## Ca3SiO [Pm-3m]
r²SCAN results
cell volume V (Z = 1): 104.3 Å³

## UNiCsTe3 [Cmcm, #63]
r2SCAN+rVV10 results
cell volume V (24 atoms): 816.2 Å³

## MoSc2Si2 [P4/mbm, #127]
r²SCAN results
cell volume V: 171.7 Å³
number of formula units Z: 2
volume per atom: 17.17 Å³

## NbTi4N4 [I4/m, #87]
r2SCAN+rVV10 results
cell volume V: 190.7 Å³
number of atoms in the cell: 18

## RbCdIrCl6 [C2]
PBEsol results
cell volume V (18 atoms): 525.9 Å³

## Ir2NbYSb2 [Pmn21, #31]
PBEsol results
cell volume V: 251.5 Å³
number of formula units Z: 2

## SrRu2GeAs [I4mm]
r²SCAN results
cell volume V (Z = 2): 192.1 Å³

## KFrF2 [R-3m, #166]
PET-MAD-S 1.6 (machine-learned potential) results
cell volume V (hexagonal axes): 294.1 Å³
number of atoms in the cell: 12

## Cd3SbAs [Cmme, #67]
PET-MAD-S 1.6 (machine-learned potential) results
cell volume V (Z = 4): 558.6 Å³

## Sr5P3O12 [P-1, #2]
SevenNet-0 (machine-learned potential) results
cell volume V (Z = 1): 260.9 Å³

## Bi6MgO20P4 [P-1, #2]
HSE06 results
cell volume V: 425.6 Å³
number of atoms in the cell: 31

## La2GeTe [P63/mmc, #194]
r²SCAN results
cell volume V (8 atoms): 267.9 Å³

## WNiSr2S6 [Fm-3m, #225]
PBE results
cell volume V (40 atoms): 839.2 Å³

## GaBr3 [P21/c, #14]
rev-vdW-DF2 results
cell volume V (Z = 4): 514.4 Å³

## HgCu2SiSe4 [Pmn21, #31]
PET-OMAD-S (machine-learned potential) results
cell volume V (Z = 2): 352.4 Å³

## AgAl7 [Fm-3m]
r2SCAN+SOC results
cell volume V (32 atoms): 515.7 Å³

## ordered Zr0.5Ti0.5O2 [C2, #5]
r²SCAN results
cell volume V (12 atoms): 155.3 Å³
volume per atom: 12.94 Å³

## Cs4Te2Se3S [P1, #1]
r2SCAN+rVV10 results
cell volume V: 377.7 Å³
number of atoms in the cell: 10

## V2ZrH3 [R3m, #160]
r²SCAN results
cell volume V (hexagonal axes, Z = 6): 342.7 Å³

## Al3InAsP3 [Amm2, #38]
PET-OMat-S (machine-learned potential) results
cell volume V (16 atoms): 364.5 Å³

## ordered ZnS0.75Se0.25 [P3m1, #156]
LDA results
cell volume V (8 atoms): 155.7 Å³
volume per atom: 19.46 Å³

## ZnRu4Nb3 [R-3m, #166]
HSE06 results
cell volume V (hexagonal axes, 24 atoms): 358.8 Å³

## CdCl2 [I-42d, #122]
r²SCAN results
cell volume V (12 atoms): 355.3 Å³
volume per atom: 29.61 Å³

## GaAlZn4Sr2Ge2 [Amm2, #38]
HSEsol results
cell volume V: 396.9 Å³
number of atoms in the cell: 20